First-principles data

- Sr2SnO4 in Cmce, interstitial Fe: r2SCAN, against HSE06's band edges defect donor level below the conduction band edge 0.37 eV, depth ΔE of the deepest defect level from the closer of Ec and Ev 2.21 eV
- orthorhombic MgTa2N4 in Cmcm, No. 63, interstitial zinc: a hydrogen-like model (on r2SCAN's band mass) (remark: a hydrogen-like estimate) defect donor level below the conduction band edge 0.00 eV, depth ΔE of the deepest defect level from the closer of Ec and Ev 0.00 eV
- monoclinic Ba5Ge2N6 in C2/c, No. 15, substitutional potassium on the barium site: r2SCAN, against HSE06's band edges defect donor level below the conduction band edge 1.54 eV, depth ΔE of the deepest defect level from the closer of Ec and Ev 0.72 eV, acceptor transition level of the dopant relative to the valence-band maximum 0.72 eV
- gamma-Mg2GeO4, substitutional nitrogen on the oxygen site: r2SCAN, against HSE06's band edges defect donor level below the conduction band edge 3.48 eV, energy depth of the deepest N-related level 2.10 eV, defect acceptor level above the valence band edge 3.13 eV
- orthorhombic SiSe2, substitutional fluorine on the selenium site: r2SCAN+rVV10, against HSE06's band edges defect donor level below the conduction band edge 1.64 eV, defect acceptor level above the valence band edge 1.80 eV, depth ΔE of the deepest defect level from the closer of Ec and Ev 0.98 eV
- tetragonal Cu2GaAlTe4 in I-4, No. 82, interstitial hydrogen: r2SCAN, against HSE06's band edges defect donor level below the conduction band edge 0.93 eV, defect acceptor level above the valence band edge 0.63 eV, depth ΔE of the deepest defect level from the closer of Ec and Ev 0.63 eV, E_f(H_i⁺, EF = E_VBM) 1.36 eV
- cubic Tm3Al5O12 in Ia-3d, No. 230, interstitial hydrogen: r2SCAN, against HSE06's band edges (remark: 4f levels left out) defect donor level below the conduction band edge 2.15 eV, defect acceptor level above the valence band edge 4.42 eV, depth ΔE of the deepest defect level from the closer of Ec and Ev 2.15 eV, E_f(H_i⁺) at the VBM referenced to H2(g) -1.94 eV
- tetragonal CuMg2AlTe4 in I-4, No. 82, interstitial hydrogen: r2SCAN+rVV10, against HSE06's band edges defect donor level below the conduction band edge 1.59 eV, defect acceptor level above the valence band edge 0.97 eV, depth ΔE of the deepest defect level from the closer of Ec and Ev 0.97 eV, E_f(H_i⁺, EF = E_VBM) 0.89 eV